crystal; space group; theory; remark; E_f [eV per atom]; expt.
CdInSiF6; C2; r2SCAN; -; -2.7; -
CsSnH; P2₁/m; PET-MAD-S 1.6 (machine-learned potential); -; -0.3; -
YSn; Cmcm; r2SCAN; -; -0.8; -
Ga₃Sb₂; P3̄m1; OFR2; doubtful: it includes the strain energy of another functional's geometry; 0.1; -
GdLuO₃; R3̄; r2SCAN; -; -3.7; -
YAuOS; Cmme; HSE06; -; -2.1; -
CuO; C2/m; LDA; -; -0.7; CuO (C2/c): formation enthalpy = -0.814 eV/atom (298 K)
La2CuTe4; P21; r2SCAN+rVV10; -; -1.4; -
Cs₃SnS₃; C2/c; r2SCAN+rVV10; -; -1.3; -
Li2AcPuF8; I-4; r2SCAN+U; -; -3.9; -
Y₄Al₆O₁₅; C2/c; r2SCAN; -; -3.4; -
La5Os2Si2Sb2O3Br; P4mm; r2SCAN+rVV10; -; -2.1; -
ZrTe3Se; Ama2; r2SCAN; -; -0.7; -
PbSi₄C; P3m1; LDA; -; 0.3; -
RbAuO; I4/mmm; optB88-vdW; -; -1.0; -
YGaO₂Te; P4mm; TM; -; -2.2; -